tetragonal SrRuGeF (P4/nmm) was studied in r2SCAN meta-GGA, where its cell volume equals 152.3 Å³ and its number of formula units Z equals 2.
monoclinic LiPb<sub>2</sub>Br<sub>5</sub> (C2/c) was studied in r2SCAN+rVV10, where its cell volume (32 atoms) equals 894.7 Å³.
orthorhombic BeBN (Cmcm) was studied in r2SCAN meta-GGA, where its unit-cell volume (Z = 4) equals 99.24 Å³.
Within MACE-MPA-0 (machine-learned potential), tetragonal LaNiAs<sub>2</sub> (P4/nmm) is found to have a volume of the conventional unit cell (8 atoms) of 164.0 Å³ and a volume per atom of 20.50 Å³.
trigonal CdZnS<sub>2</sub> (P3m1) was studied in Stillinger-Weber (force field), where its cell volume V equals 177.2 Å³ and its number of formula units Z equals 2.
orthorhombic CaSn<sub>2</sub>Te<sub>3</sub> (Immm) was studied in PET-OMat-S (machine-learned potential), where its cell volume (Z = 2) equals 398.3 Å³.
orthorhombic Na<sub>2</sub>LiCu<sub>3</sub>Se<sub>3</sub> (Imm2) was studied in HSE06 hybrid DFT, where its volume of the unit cell equals 330.1 Å³, its number of atoms in the cell equals 18 and its volume per atom equals 18.34 Å³.
Within PET-OMat-S (machine-learned potential), jacutingaite (Pt<sub>2</sub>HgSe<sub>3</sub>) is found to have a volume of the conventional unit cell of 266.5 Å³ and a number of atoms in the cell of 12.
Within rev-vdW-DF2, monoclinic NbSn<sub>2</sub>S<sub>2</sub>Se<sub>4</sub> (C2/m) is found to have a volume of the conventional unit cell of 435.0 Å³ and a number of formula units Z of 2.
Within r2SCAN meta-GGA, tetragonal KAg<sub>2</sub>F<sub>6</sub> (P4/m) is found to have a cell volume V (9 atoms) of 150.5 Å³.
BeZnS2 (Cm) was studied in CHGNet 0.3.0+D3(BJ) (machine-learned potential), where its volume of the unit cell (Z = 2) equals 133.2 Å³.
orthorhombic Sc<sub>3</sub>Co<sub>2</sub>Si<sub>3</sub> (Cmcm) was studied in r2SCAN meta-GGA, where its cell volume V (32 atoms) equals 497.9 Å³.
monoclinic Rb<sub>2</sub>InTiCl<sub>6</sub> (P2<sub>1</sub>/c) was studied in r2SCAN+U+rVV10, where its volume of the unit cell (Z = 2) equals 591.8 Å³.
tetragonal BaPbNb<sub>2</sub>O<sub>6</sub> (P4/mmm) was studied in DFT (PBEsol), where its unit cell volume (10 atoms) equals 133.3 Å³.
Within r2SCAN+U, monoclinic Na<sub>2</sub>MnSiO<sub>4</sub> (Pc) is found to have a volume of the unit cell (Z = 2) of 209.3 Å³.
Within r2SCAN meta-GGA, monoclinic Fr<sub>8</sub>Hg<sub>2</sub>AsP<sub>3</sub> (Pm) is found to have a unit cell volume of 674.0 Å³ and a number of atoms in the cell of 14.
Within DFT (PBEsol), tetragonal MoRh<sub>2</sub>Ga (I4/mmm) is found to have a volume of the unit cell (Z = 2) of 112.0 Å³.
tetragonal perovskite SrSnO<sub>3</sub> was studied in HSE06 hybrid DFT, where its conventional cell volume (Z = 4) equals 263.6 Å³.
double perovskite Sr<sub>2</sub>AlNbO<sub>6</sub> was studied in B1WC, where its cell volume V equals 462.0 Å³ and its number of formula units Z equals 4.
Within DFT-LDA, collapsed tetragonal CaFe2As2 (I4/mmm) is found to have a unit-cell volume (Z = 2) of 153.4 Å³.
cubic Ca<sub>3</sub>Ir<sub>2</sub> (P4<sub>1</sub>32) was studied in r2SCAN meta-GGA, where its conventional cell volume equals 434.6 Å³ and its number of atoms in the cell equals 20.
orthorhombic TiTaO<sub>4</sub> (Cmmm) was studied in MACE-MPA-0 (machine-learned potential), where its volume of the conventional unit cell equals 137.1 Å³ and its number of atoms in the cell equals 12.
MoC (F-43m) was studied in DFT (PBEsol), where its volume of the unit cell (Z = 4) equals 99.90 Å³ and its volume per atom equals 12.49 Å³.
trigonal Sn<sub>2</sub>Ge<sub>5</sub>Pb (P3m1) was studied in DFT (PBEsol), where its unit-cell volume (Z = 1) equals 222.0 Å³.
perovskite NdMnO<sub>3</sub> was studied in r2SCAN+U, where its volume of the unit cell (Z = 4) equals 241.6 Å³.
LaYO3 (P-3m1) was studied in r2SCAN meta-GGA, where its volume of the conventional unit cell (Z = 2) equals 149.7 Å³ and its volume per atom equals 14.97 Å³.
La₃CuSnSe₇ (P6₃) was studied in r2SCAN+rVV10, where its unit cell volume (24 atoms) equals 628.3 Å³.
orthorhombic Ca<sub>3</sub>RhCu (Pmmn) was studied in PET-OMAD-S (machine-learned potential), where its volume of the unit cell (10 atoms) equals 242.5 Å³.
Within HSE06 hybrid DFT, PdAl2 (P-62m) is found to have a unit-cell volume of 135.5 Å³ and a number of formula units Z of 3.
Within DFT-LDA, rocksalt SnTe is found to have a unit-cell volume (8 atoms) of 241.1 Å³.
Within DFT-LDA, Ti3S4SeTe (P3m1) is found to have a conventional cell volume (9 atoms) of 170.3 Å³.
Within PET-MAD-S 1.6 (machine-learned potential), rhombohedral Mg<sub>2</sub>ZnHg<sub>4</sub>Te<sub>7</sub> (R3m) is found to have a conventional cell volume (hexagonal axes, 42 atoms) of 1428 Å³.